r²SCAN run on BiSc4N2S (P-6m2, No. 187) finished: unscreened Drude ħω_p = 3.85 eV, minimum unscreened plasma energy over polarizations = 1.69 eV, lowest plasmon energy = 14.95 eV, localized surface plasmon resonance quality factor −ε1/ε2 at 633 nm = 0.24, opaque-surface solar absorptance α_sol = 45 %, visible light transmittance of a 10 nm film = 47 %
r²SCAN run on Ca3Pd2Zn4 (C2/m) finished: unscreened Drude ħω_p = 4.60 eV, minimum unscreened plasma energy over polarizations = 4.19 eV, lowest plasmon energy = 10.98 eV, localized surface plasmon resonance quality factor −ε1/ε2 at 633 nm = 1.0, opaque-surface solar absorptance α_sol = 29 %, visible light transmittance of a 10 nm film = 38 %
r²SCAN run on BaIrAl6 (P4/mmm, No. 123) finished: unscreened Drude ħω_p = 4.83 eV, minimum unscreened plasma energy over polarizations = 3.45 eV, lowest plasmon energy = 12.92 eV, localized surface plasmon resonance quality factor −ε1/ε2 at 633 nm = 0.05, opaque-surface solar absorptance α_sol = 39 %, visible light transmittance of a 10 nm film = 31 %
r²SCAN run on LaY2Pd2 (P4/mbm) finished: unscreened Drude ħω_p = 2.86 eV, minimum unscreened plasma energy over polarizations = 2.66 eV, lowest plasmon energy = 10.60 eV, localized surface plasmon resonance quality factor −ε1/ε2 at 633 nm = 0.32, opaque-surface solar absorptance α_sol = 40 %, visible light transmittance of a 10 nm film = 29 %
r²SCAN run on Ni4RhGa5 (P4/mmm, No. 123) finished: unscreened Drude ħω_p = 5.85 eV, minimum unscreened plasma energy over polarizations = 5.30 eV, lowest plasmon energy = 18.46 eV, opaque-surface solar absorptance α_sol = 40 %, visible light transmittance of a 10 nm film = 36 %, hyperbolic window width = 0.00 eV
r²SCAN run on SrPt2ZnSi2 (P-3m1) finished: unscreened Drude ħω_p = 6.01 eV, minimum unscreened plasma energy over polarizations = 1.30 eV, lowest plasmon energy = 15.49 eV, localized surface plasmon resonance quality factor −ε1/ε2 at 633 nm = 0.32, opaque-surface solar absorptance α_sol = 38 %
r²SCAN run on YRhAl11 (C2/m, No. 12) finished: unscreened Drude ħω_p = 5.53 eV, minimum unscreened plasma energy over polarizations = 4.37 eV, lowest plasmon energy = 15.98 eV, localized surface plasmon resonance quality factor −ε1/ε2 at 633 nm = 0.71, opaque-surface solar absorptance α_sol = 24 %, visible light transmittance of a 10 nm film = 14 %
r²SCAN run on FeNi2Zn (I4/mmm, No. 139) finished: unscreened Drude ħω_p = 6.30 eV, minimum unscreened plasma energy over polarizations = 5.92 eV, lowest plasmon energy = 12.02 eV, localized surface plasmon resonance quality factor −ε1/ε2 at 633 nm = 0.08, opaque-surface solar absorptance α_sol = 35 %, visible light transmittance of a 10 nm film = 16 %
r²SCAN run on La2VZnN (P4/mmm) finished: unscreened Drude ħω_p = 2.93 eV, minimum unscreened plasma energy over polarizations = 2.85 eV, lowest plasmon energy = 11.98 eV, opaque-surface solar absorptance α_sol = 45 %, visible light transmittance of a 10 nm film = 24 %, hyperbolic window width = 0.00 eV
r²SCAN run on Sr2Cu2Au (C2/m) finished: unscreened Drude ħω_p = 3.48 eV, minimum unscreened plasma energy over polarizations = 3.20 eV, lowest plasmon energy = 6.36 eV, localized surface plasmon resonance quality factor −ε1/ε2 at 633 nm = 0.50, opaque-surface solar absorptance α_sol = 40 %, visible light transmittance of a 10 nm film = 41 %
r²SCAN+rVV10 run on YTe5 (Cmcm, No. 63) finished: unscreened Drude ħω_p = 3.49 eV, minimum unscreened plasma energy over polarizations = 0.28 eV, lowest plasmon energy = 16.22 eV, localized surface plasmon resonance quality factor −ε1/ε2 at 633 nm = 0.44, opaque-surface solar absorptance α_sol = 51 %
r²SCAN run on Fe5Ni3 (Fmmm, No. 69) finished: unscreened Drude ħω_p = 6.26 eV, lowest plasmon energy = 12.16 eV, localized surface plasmon resonance quality factor −ε1/ε2 at 633 nm = 0.23, opaque-surface solar absorptance α_sol = 34 %, visible light transmittance of a 10 nm film = 20 %, hyperbolic window width = 0.00 eV
r²SCAN run on Nb4ZnC3 (P6_3/mmc, No. 194) finished: unscreened Drude ħω_p = 1.65 eV, minimum unscreened plasma energy over polarizations = 1.12 eV, lowest plasmon energy = 18.10 eV, opaque-surface solar absorptance α_sol = 42 %, visible light transmittance of a 10 nm film = 14 %, hyperbolic window width = 0.00 eV
r²SCAN run on ScRu2 (P6_3/mmc, No. 194) finished: unscreened Drude ħω_p = 4.06 eV, minimum unscreened plasma energy over polarizations = 3.66 eV, lowest plasmon energy = 9.98 eV, localized surface plasmon resonance quality factor −ε1/ε2 at 633 nm = 0.30, opaque-surface solar absorptance α_sol = 34 %, visible light transmittance of a 10 nm film = 13 %
r²SCAN run on Pt3Cd (Pm-3m, No. 221) finished: unscreened Drude ħω_p = 6.39 eV, lowest plasmon energy = 23.15 eV, localized surface plasmon resonance quality factor −ε1/ε2 at 633 nm = 0.53, opaque-surface solar absorptance α_sol = 29 %, visible light transmittance of a 10 nm film = 22 %, mean imaginary dielectric constant ε₂ due to interband transitions at wavelengths of 800 to 2500 nm = 40
r²SCAN run on Mg3AgIn4 (C2/m) finished: unscreened Drude ħω_p = 7.05 eV, minimum unscreened plasma energy over polarizations = 6.42 eV, lowest plasmon energy = 10.70 eV, localized surface plasmon resonance quality factor −ε1/ε2 at 633 nm = 1.7, opaque-surface solar absorptance α_sol = 15 %, visible light transmittance of a 10 nm film = 18 %
r²SCAN run on La3CO2 (Fddd, No. 70) finished: unscreened Drude ħω_p = 3.94 eV, minimum unscreened plasma energy over polarizations = 3.70 eV, lowest plasmon energy = 11.84 eV, opaque-surface solar absorptance α_sol = 61 %, visible light transmittance of a 10 nm film = 66 %, hyperbolic window width = 0.00 eV
r²SCAN run on Sc2Rh3In (P4/mmm, No. 123) finished: unscreened Drude ħω_p = 2.94 eV, minimum unscreened plasma energy over polarizations = 1.61 eV, lowest plasmon energy = 12.20 eV, localized surface plasmon resonance quality factor −ε1/ε2 at 633 nm = 0.15, opaque-surface solar absorptance α_sol = 45 %, visible light transmittance of a 10 nm film = 37 %
r²SCAN run on Ba3Sb2O7 (I4/mmm, No. 139) finished: unscreened Drude ħω_p = 2.94 eV, minimum unscreened plasma energy over polarizations = 0.15 eV, lowest plasmon energy = 1.71 eV, onset of interband transitions = 3.80 eV, energy width of the transparent range above the plasmon = 2.10 eV, opaque-surface solar absorptance α_sol = 58 %
r²SCAN run on Mg4Au3Sn (R-3m, No. 166) finished: unscreened Drude ħω_p = 7.71 eV, minimum unscreened plasma energy over polarizations = 7.55 eV, lowest plasmon energy = 11.29 eV, localized surface plasmon resonance quality factor −ε1/ε2 at 633 nm = 2.5, opaque-surface solar absorptance α_sol = 15 %, visible light transmittance of a 10 nm film = 25 %
r²SCAN run on VRh2Pt (Amm2) finished: unscreened Drude ħω_p = 3.86 eV, minimum unscreened plasma energy over polarizations = 3.72 eV, lowest plasmon energy = 10.11 eV, opaque-surface solar absorptance α_sol = 31 %, visible light transmittance of a 10 nm film = 6 %, hyperbolic window width = 0.00 eV
r²SCAN run on BaMgAuSn2 (I-4m2, No. 119) finished: unscreened Drude ħω_p = 4.11 eV, minimum unscreened plasma energy over polarizations = 3.78 eV, lowest plasmon energy = 11.60 eV, opaque-surface solar absorptance α_sol = 50 %, visible light transmittance of a 10 nm film = 27 %, hyperbolic window width = 0.00 eV
r²SCAN run on TbTc2 (P63/mmc) finished: unscreened Drude ħω_p = 3.92 eV, minimum unscreened plasma energy over polarizations = 3.77 eV, lowest plasmon energy = 10.25 eV, localized surface plasmon resonance quality factor −ε1/ε2 at 633 nm = 0.24, opaque-surface solar absorptance α_sol = 32 %, visible light transmittance of a 10 nm film = 15 %
r²SCAN run on LaPdPt2Al2 (P-3m1, No. 164) finished: unscreened Drude ħω_p = 5.08 eV, minimum unscreened plasma energy over polarizations = 3.71 eV, lowest plasmon energy = 12.91 eV, localized surface plasmon resonance quality factor −ε1/ε2 at 633 nm = 0.26, opaque-surface solar absorptance α_sol = 35 %, visible light transmittance of a 10 nm film = 26 %